Simulation summary

* La2GaSn (Amm2): DFT (r2SCAN) formation energy -0.8 eV per atom
* SrCaAl4O8 (Imm2): hybrid DFT (HSE06) theoretical energy gap 6.0 eV